Formula, Space group, System, Theory, Result
monoclinic MnSe₄Ta₂, "C2/m, no. 12", at 600 K, r²SCAN, frequency at which the normalised accumulated lattice thermal conductivity for 100 nm crystallites reaches 50% 55 cm^-1; frequency at which the normalised accumulated lattice thermal conductivity for 100 nm crystallites reaches 90% 153 cm^-1
rhombohedral ordered Mg₂Sn₀.₅Si₀.₅, "R3̄m, no. 166", at 300 K, r²SCAN, frequency at which the normalised accumulated lattice thermal conductivity for 100 nm crystallites reaches 50% 80 cm^-1; frequency at which the normalised accumulated lattice thermal conductivity for 100 nm crystallites reaches 90% 218 cm^-1
orthorhombic Ba₂C₂F₃O₆Y, "Pbcn, no. 60", at 600 K, r²SCAN, frequency at which the normalised accumulated lattice thermal conductivity for 100 nm crystallites reaches 50% 45 cm^-1; frequency at which the normalised accumulated lattice thermal conductivity for 100 nm crystallites reaches 90% 121 cm^-1
double perovskite O₆ScSr₂Ta, "P2₁/c, no. 14", at 600 K, r²SCAN, frequency at which the normalised accumulated lattice thermal conductivity for 100 nm crystallites reaches 50% 73 cm^-1; frequency at which the normalised accumulated lattice thermal conductivity for 100 nm crystallites reaches 90% 331 cm^-1
CaNb2O6, C2/m, at 600 K, r²SCAN, frequency at which the normalised accumulated lattice thermal conductivity for 100 nm crystallites reaches 50% 96 cm^-1; frequency at which the normalised accumulated lattice thermal conductivity for 100 nm crystallites reaches 90% 556 cm^-1
hexagonal AgCuFe₂O₄, "P6̄m2, no. 187", at 300 K, r2SCAN+U, frequency at which the normalised accumulated lattice thermal conductivity for 100 nm crystallites reaches 50% 113 cm^-1; frequency at which the normalised accumulated lattice thermal conductivity for 100 nm crystallites reaches 90% 253 cm^-1
trigonal InSe₃Y, "P3m1, no. 156", at 600 K, r2SCAN+rVV10, frequency at which the normalised accumulated lattice thermal conductivity for 100 nm crystallites reaches 50% 48 cm^-1; frequency at which the normalised accumulated lattice thermal conductivity for 100 nm crystallites reaches 90% 81 cm^-1
monoclinic Cr₂O₁₃P₄, "P2₁/c, no. 14", at 300 K, r2SCAN+U, frequency at which the normalised accumulated lattice thermal conductivity for 100 nm crystallites reaches 50% 70 cm^-1; frequency at which the normalised accumulated lattice thermal conductivity for 100 nm crystallites reaches 90% 275 cm^-1
hexagonal In₂P₂Sr, "P6₃/mmc, no. 194", at 600 K, r2SCAN+rVV10, frequency at which the normalised accumulated lattice thermal conductivity for 100 nm crystallites reaches 50% 63 cm^-1; frequency at which the normalised accumulated lattice thermal conductivity for 100 nm crystallites reaches 90% 126 cm^-1
Mg2CoF6, R3, at 600 K, r2SCAN+U, frequency at which the normalised accumulated lattice thermal conductivity for 100 nm crystallites reaches 50% 78 cm^-1; frequency at which the normalised accumulated lattice thermal conductivity for 100 nm crystallites reaches 90% 221 cm^-1
rhombohedral GaGeSe, "R3̄m, no. 166", at 600 K, r2SCAN+rVV10, frequency at which the normalised accumulated lattice thermal conductivity for 100 nm crystallites reaches 50% 66 cm^-1; frequency at which the normalised accumulated lattice thermal conductivity for 100 nm crystallites reaches 90% 118 cm^-1
trigonal AgAuF₆, "P312, no. 149", at 300 K, r²SCAN, frequency at which the normalised accumulated lattice thermal conductivity for 100 nm crystallites reaches 50% 41 cm^-1; frequency at which the normalised accumulated lattice thermal conductivity for 100 nm crystallites reaches 90% 150 cm^-1
tetragonal AgCdCuSe₄Sn, "I4̄, no. 82", at 300 K, r2SCAN+rVV10, frequency at which the normalised accumulated lattice thermal conductivity for 100 nm crystallites reaches 50% 29 cm^-1; frequency at which the normalised accumulated lattice thermal conductivity for 100 nm crystallites reaches 90% 91 cm^-1
tetragonal BaLa₂S₅Zn, "I4/mcm, no. 140", at 600 K, r²SCAN, frequency at which the normalised accumulated lattice thermal conductivity for 100 nm crystallites reaches 50% 45 cm^-1; frequency at which the normalised accumulated lattice thermal conductivity for 100 nm crystallites reaches 90% 151 cm^-1
IrSn4, P3121, at 600 K, r²SCAN, frequency at which the normalised accumulated lattice thermal conductivity for 100 nm crystallites reaches 50% 38 cm^-1; frequency at which the normalised accumulated lattice thermal conductivity for 100 nm crystallites reaches 90% 93 cm^-1
Sr2Cu2ZrSe5, C2/m, at 300 K, r²SCAN, frequency at which the normalised accumulated lattice thermal conductivity for 100 nm crystallites reaches 50% 53 cm^-1; frequency at which the normalised accumulated lattice thermal conductivity for 100 nm crystallites reaches 90% 112 cm^-1
tetragonal Hf₂La₂O₅Se₂, "I4/mmm, no. 139", at 300 K, r²SCAN, frequency at which the normalised accumulated lattice thermal conductivity for 100 nm crystallites reaches 50% 83 cm^-1; frequency at which the normalised accumulated lattice thermal conductivity for 100 nm crystallites reaches 90% 301 cm^-1
rhombohedral Al₃B₄LaO₁₂, "R32, no. 155", at 600 K, r²SCAN, frequency at which the normalised accumulated lattice thermal conductivity for 100 nm crystallites reaches 50% 128 cm^-1; frequency at which the normalised accumulated lattice thermal conductivity for 100 nm crystallites reaches 90% 351 cm^-1
tetragonal AsBaFMg, "P4/nmm, no. 129", at 600 K, r²SCAN, frequency at which the normalised accumulated lattice thermal conductivity for 100 nm crystallites reaches 50% 71 cm^-1; frequency at which the normalised accumulated lattice thermal conductivity for 100 nm crystallites reaches 90% 243 cm^-1
triclinic LaMn₂O₁₂Sr₃W₂, "P1, no. 1", at 300 K, r2SCAN+U, frequency at which the normalised accumulated lattice thermal conductivity for 100 nm crystallites reaches 50% 59 cm^-1; frequency at which the normalised accumulated lattice thermal conductivity for 100 nm crystallites reaches 90% 163 cm^-1
orthorhombic BaGe₄Rh₂S₆, "Pbca, no. 61", at 600 K, r²SCAN, frequency at which the normalised accumulated lattice thermal conductivity for 100 nm crystallites reaches 50% 58 cm^-1; frequency at which the normalised accumulated lattice thermal conductivity for 100 nm crystallites reaches 90% 119 cm^-1
monoclinic CuMgO₁₂P₄, "C2/c, no. 15", at 300 K, r²SCAN, frequency at which the normalised accumulated lattice thermal conductivity for 100 nm crystallites reaches 50% 66 cm^-1
Ni2FeSbO6, R3, at 300 K, r2SCAN+U, frequency at which the normalised accumulated lattice thermal conductivity for 100 nm crystallites reaches 50% 105 cm^-1; frequency at which the normalised accumulated lattice thermal conductivity for 100 nm crystallites reaches 90% 226 cm^-1
monoclinic CoMgO₁₂P₄, "C2/c, no. 15", at 300 K, r2SCAN+U, frequency at which the normalised accumulated lattice thermal conductivity for 100 nm crystallites reaches 50% 73 cm^-1